Calculated properties

[r2SCAN] MnNi3Se6 [R3]: 3d-projected local density of states at the Fermi level per eV per nickel atom = 0.41, 3d-projected local density of states at the Fermi level per eV per manganese atom = 0.31, 4p-projected local density of states at the Fermi level per eV per selenium atom = 0.34
[r²SCAN+rVV10] amorphous 87SiO2·13Al2O3 (remark: a learned potential made the glass; the cells have voids): isochoric specific heat capacity from harmonic phonons at 100 K = 0.262 J/(g K), isochoric specific heat capacity from harmonic phonons at 150 K = 0.416 J/(g K), isochoric specific heat capacity from harmonic phonons at 200 K = 0.546 J/(g K), isochoric specific heat capacity from harmonic phonons at 250 K = 0.655 J/(g K), isochoric specific heat capacity from harmonic phonons at 300 K = 0.747 J/(g K), isochoric specific heat capacity from harmonic phonons at 400 K = 0.885 J/(g K)
[PBEsol] HfTe [Pnma]: ΔEf = -0.7 eV/atom
[Boltzmann equation in the hybrid HSE06] Ti2VO4 [Cmmm], temperature: 300: mean phonon Γ/ω (HSE06, 300 K) = 1.2 %, coherence (tunnelling) conductivity normalised to total κL at 300 K (HSE06 + BTE) = 1.38 %
[PBEsol] TlTa3 [P4/mmm], at a pressure of 1.5 GPa: lowest zone-center optical phonon frequency (negative if imaginary) = 109.7 1/cm
[PET-MAD-S 1.6 (machine-learned potential)] CsRbGeBrCl3 [Imm2]: ΔEf = -1.7 eV/atom
[HSE06] VYbO3 [P-1]: computed electronic band gap = 1.4 eV
[HSE06] TaAlPb2O6 [Fm-3m]: computed electronic band gap = 3.8 eV
[r2SCAN] Pt3Ga4 [C2/m]: N(EF) = 0.35 per eV per atom
[r²SCAN with HSE06 band edges] Ta2Ca4O9 [P2_1/c], substitutional Tm on the Ca site, 2d site at (0.5, 0, 0.5), at the chemical potential limit giving the lowest defect formation energy (remark: further charges may be stable): defect formation energy at the valence band maximum (q = +1) = -4.42 eV, defect formation energy at the valence band maximum (q = 0) = 0.63 eV
[PBEsol] Al2SnNi4Y [R-3m]: ΔEf = -0.4 eV/atom
[HSE06] rutile TiO2, H interstitial neighboring the H interstitial (remark: sensitive to the host's soft mode; shallow levels aren't counted): max. stable charge state = 2 e, most negative stable charge state = 0 e
[r2SCAN] cubic double perovskite BiLuBa2O6: ΔEf = -2.7 eV/atom
[r²SCAN with HSE06 band edges] Al2InP3 [Cc], substitutional Si on the Al site, Wyck. 4a, frac. coords. 0.0 0.42 1, most defect-favoring growth limit: ΔHf (EF = E_VBM + Eg/2) = 0.01 eV
[r2SCAN] MnFe2Ru [I4/mmm]: n(Mn 3d) per atom summed over filled states = 5.6, band center ε_3d − EF of occupied Mn states = -3.08 eV, n(Fe 3d) per atom summed over filled states = 6.6, band center ε_3d − EF of occupied Fe states = -2.93 eV, n(Ru 4d) per atom summed over filled states = 7.6, band center ε_4d − EF of occupied Ru states = -2.56 eV
[r²SCAN+U] CoSO4 [Cmcm]: average cobalt spin moment with its induced spin polarisation included = 3 μ_B